rhombohedral ZnInAsSe in #160 by r2SCAN+rVV10 => conventional cell volume (hexagonal axes) 306.1 Å³, number of atoms in the cell 12
tetragonal PbGeTe4 in #97 by DFT-LDA => unit-cell volume 351.9 Å³, number of atoms in the cell 12
tetragonal Pt4Cu3Ga in #139 by r2SCAN meta-GGA => volume of the unit cell (Z = 2) 219.0 Å³
rhombohedral Hf3N2 in #160 by DFT (PBEsol) => conventional cell volume (hexagonal axes) 204.6 Å³, number of atoms in the cell 15
monoclinic InGeP in #8 by DFT (PBEsol) => unit cell volume (Z = 2) 118.5 Å³
orthorhombic HfZrMn2Fe2P4 in #21 by AM05 => unit cell volume (20 atoms) 251.0 Å³
hexagonal ThPa3Sb5 in #193 by r2SCAN+rVV10 => unit cell volume (18 atoms) 494.3 Å³
cubic SnZrO3 in #221 by r2SCAN meta-GGA => volume of the unit cell 70.97 Å³, number of formula units Z 1
AlB2-type CrB2 in P6/mmm by BEEF-vdW (remark: doubtful) => unit-cell volume 23.01 Å³, number of atoms in the cell 3
trigonal Ca3TaTi2O9 in #164 by DFT (PBEsol) => cell volume 176.4 Å³, number of formula units Z 1
cubic K2Cd(CN)4 in #227 by revTPSS => cell volume 2225 Å³, number of formula units Z 8, volume per atom 25.28 Å³
rhombohedral KAlSi3CS6 in #160 by r2SCAN+rVV10 => cell volume V (hexagonal axes, Z = 3) 671.0 Å³
tetragonal TiCu2Ga in #123 by DFT (PBEsol) => volume of the conventional unit cell (4 atoms) 53.74 Å³
orthorhombic Ta2S5 in #55 by r2SCAN meta-GGA => unit cell volume (14 atoms) 369.9 Å³
tetragonal BiNO4 in #141 by DFT (PBE) => volume of the conventional unit cell (24 atoms) 300.9 Å³
hexagonal W2TiSe6 in #187 by GFN1-xTB (tight binding) (remark: doubtful: it relaxed to a cell whose proportions differ from the given one's by over 8%) => cell volume V 173.5 Å³, number of formula units Z 1